Computed values

| formula | symmetry | functional | remark | result |
|---|---|---|---|---|
| Li3InU3Se8 | R-3m | DFT-r2SCAN | - | magnetic moment per formula unit 7.97 μB |
| monoclinic PrEuTiO₄ | No. 14 | r2SCAN+U | 4f moments left out; the magnetic order is undecided | total spin moment per formula unit 6.86 μB |
| Sr(PF6)2 | P-4m2 | r2SCAN+rVV10 | - | total spin moment 0.00 μB per formula unit |
| orthorhombic bismuth tungstate | No. 41 | DFT-r2SCAN | - | total spin moment 0.00 μB per formula unit |
| tetragonal MoGaOF₂ | No. 123 | DFT-PBEsol | doubtful | magnetic moment 0.38 μB per formula unit |
| ZnAl2O4 spinel | Fd-3m | DFT-r2SCAN | - | net moment 0.00 μB/formula unit |
| monoclinic Co₂AgCu | No. 8 | DFT-PBEsol | another spin order may be lower | net magnetic moment per f.u. 3.20 μB |
| TiFeCoSb | F-43m | DFT-r2SCAN | - | net magnetic moment 2.0 μB per formula unit |
| tetragonal silver indium sulfide | No. 92 | DFT-r2SCAN | - | total magnetic moment 0.00 μB per formula unit |
| monoclinic Cs₄GeO₄ | No. 15 | B3LYP | - | net moment 0.00 μB/formula unit |
| monoclinic Ge₄Si₅O₁₈ | No. 15 | DFT-r2SCAN | - | magnetic moment 0.00 μB/formula unit |
| tetragonal CoPd₃Ni₄ | No. 123 | TASK | another spin order may be lower | magnetic moment 6.12 μB/formula unit |
| CsK2Nb3O9 | P4mm | DFT-r2SCAN | - | total spin moment 0.00 μB/formula unit |
| orthorhombic Lu₂FeO₄ | No. 64 | PBE+U | - | magnetic moment 0.00 μB/formula unit |
| hexagonal NaTaTe₂ | No. 194 | r2SCAN+rVV10 | - | net magnetic moment per f.u. 0.00 μB |
| monoclinic Ag₂SnBr₆ | No. 8 | r2SCAN+rVV10 | - | total magnetic moment 0.00 μB/formula unit |
| hexagonal TlPdF₃ | No. 194 | DFT-r2SCAN | - | net magnetic moment 0.00 μB/formula unit |
| cubic Fe₂CoNi | No. 225 | DFT-r2SCAN | - | net magnetic moment per f.u. 8.8 μB |
| Fe3Ir4Ni2Si3 | P-3m1 | DFT-r2SCAN | another spin order may be lower | net moment per formula unit 11.76 μB |
| monoclinic Cs₈Mg₃Zn₉Te₁₆ | No. 3 | DFT-r2SCAN | - | total spin moment 0.00 μB per formula unit |
| rhombohedral La₂MgNiO₆ | No. 148 | DFT-r2SCAN | - | total spin moment per formula unit 0.00 μB |
| monoclinic Sc₂ClF₅ | No. 12 | r2SCAN+rVV10 | - | total magnetic moment 0.00 μB/formula unit |
| tetragonal HfMoTi₂O₈ | No. 89 | DFT-PBE | another spin order may be lower | total spin moment 2.00 μB/formula unit |
| orthorhombic Mg₅MnPt₆ | No. 71 | DFT-PBEsol | not the ground state | magnetic moment 4.35 μB per formula unit |